Computed values

Q: What does r2SCAN with HSE06 band edges give for Mg on Sc's site in Sr2ScSbO6 (P21/c)?
A: The acceptor level (0/−) above Ev is 0.89 eV and the acceptor level (0/−) below Ec is 4.82 eV.

Task: estimate the r2SCAN meta-GGA result for the 121Sb Mössbauer spectrum of FeTi3Sb2(PO4)6 (#146).
Answer: average isomer shift relative to InSb -5.89 mm/s

Task: estimate the HSE06 hybrid DFT result for BaSrAu2As2 (P-3m1).
Answer: computed band gap Eg 0.00 eV

Task: estimate the r2SCAN meta-GGA result for TiWMo6Co8Si8 (#6).
Answer: K0 274 GPa

Task: estimate the r2SCAN meta-GGA result for the sodium americium fluoride Na3AmF8 (#139).
Answer: hole effective mass in the ab plane 3.3 mₑ

Task: estimate the r2SCAN+rVV10 result for C2/m Pt3Si(10-1) on F-43m GaAs(110).
Answer: shortest nearest-neighbour distance across the interface 2.32 Å and interface dipole Δ 0.79 eV

Q: What does r2SCAN+rVV10 give for a-Sb30Ge9Se61 (remark: a learned potential made the glass)?
A: The ε∞ is 9.55 and the zero-frequency dielectric constant is 23.2.

Q: What does r2SCAN meta-GGA give for the zirconium tin oxide ZrSnO4 (#119) (T/K = 600)?
A: The lattice thermal conductivity along the a axis is 10 W/(m K), the phonon thermal conductivity along b is 10 W/(m K) and the lattice thermal conductivity along the c axis is 5.7 W/(m K).

Q: What does r2SCAN meta-GGA give for Ag5VS4F2 (#38)?
A: The highest longitudinal piezoelectric constant e is 0.72 C/m², the hydrostatic d coefficient magnitude is 5.9 pC/N, the max. thickness-mode k² is 6.1 % and the maximum e31,f of a clamped film is 1.39 C/m².

Q: What does r2SCAN meta-GGA give for the hafnium zirconium germanide HfZr3Ge2 (#42)?
A: The K0 is 130 GPa.

Q: What does SevenNet-l3i5 (machine-learned potential) give for the potassium palladium mercury chloride K2PdHg2Cl8 (#12) (remark: without LO-TO splitting)?
A: The maximum zone-center phonon frequency (no LO-TO splitting) is 336 cm⁻¹.

Q: What does r2SCAN+U give for Fe6O7F5 (Pm)?
A: The Fe 3d orbital occupancy per atom is 5.6, the occupied Fe 3d band centre relative to the VBM is -5.63 eV, the O 2p orbital occupancy per atom is 5.1, the occupied O 2p band centre relative to the VBM is -2.54 eV, the F 2p orbital occupancy per atom is 5.7 and the occupied F 2p band centre relative to the VBM is -4.44 eV.

Task: estimate the r2SCAN+rVV10 result for B2 TlCl.
Answer: elastic constant C33 51.1 GPa, elastic constant C44 12.6 GPa and elastic constant C66 12.6 GPa
Measurements on it find a C44 of 7.6 GPa (single crystal).

Q: What does HSE06 hybrid DFT give for the cobalt bismuth sulfide CoBiS (#31) (remark: without LO-TO splitting)?
A: The maximum zone-center phonon frequency (no LO-TO splitting) is 341 cm⁻¹.

Task: estimate the r2SCAN meta-GGA result for the Yb-Cu-Bi compound YbCuBi (#186).
Answer: resistivity–mean free path product along the worst axis 108 ×10⁻¹⁶ Ω m²

Task: estimate the r2SCAN with HSE06 band edges result for As_Ge in yavapaiite-type BaGe(PO4)2 (in the growth regime where the defect forms most readily).
Answer: ΔHf (EF = E_VBM + Eg/2) 0.74 eV

Task: estimate the DFT (PBEsol) result for AgAuZnSiTe4 (I-4).
Answer: atomic volume 28.9 Å³ per atom

Q: What does r2SCAN meta-GGA give for Mg3Pt2Al (Fd-3m)?
A: The dν/dP of the highest-wavenumber mode is 5.9 cm-1/GPa, the mode gamma of the highest-energy phonon is 1.85, the minimum Grüneisen coefficient of vibrational modes with wavenumbers of at least 50 cm-1 is 0.6 and the volumetric elastic modulus is 109 GPa.

Task: estimate the r2SCAN meta-GGA result for the (0001) facet of lithium holmium selenide LiHoSe2 (#166).
Answer: Ead (intact H2, r2SCAN) -0.09 eV

Q: What does HSE06 hybrid DFT give for F_O in rutile TiO2 (remark: further charges may be stable)?
A: The full width at half maximum of the emission band at 300 K for hole capture at charge 0 is 0.68 eV.

Task: estimate the HSE06 hybrid DFT result for the barium cadmium bismuth fluoride BaCdBiF (#129) (using the BaMgBiF cell parameters).
Answer: computed band gap Eg 0.85 eV

Task: estimate the r2SCAN+rVV10 result for Mo2Te3Se (#156).
Answer: frequency of the highest phonon mode 319 cm⁻¹, highest Γ-point LO phonon wavenumber 319 cm⁻¹, first moment of the normalized phonon density of states 169 cm⁻¹, Debye temperature from the first moment of the phonon density of states 324 K, max. phononic bandgap width 32 cm⁻¹ and ZPVE 31.4 meV atom⁻¹

Q: What does r2SCAN meta-GGA give for PdGaAl (I4mm)?
A: The Pd 4d orbital occupancy per atom is 9.3, the occupied Pd 4d band centre relative to EF is -4.26 eV, the Ga 4s orbital occupancy per atom is 1.1, the occupied Ga 4s band centre relative to EF is -7.04 eV, the Ga 4p orbital occupancy per atom is 2.2 and the occupied Ga 4p band centre relative to EF is -4.45 eV.

Q: What does r2SCAN + spin-orbit coupling give for free holes in CaHfSiO5 (#15)?
A: The peak relaxation-time-normalized power factor at 300 K is 30 ×10¹⁰ W/(m K² s), the peak relaxation-time-normalized power factor at 600 K is 35 ×10¹⁰ W/(m K² s) and the peak relaxation-time-normalized power factor at 900 K is 37 ×10¹⁰ W/(m K² s).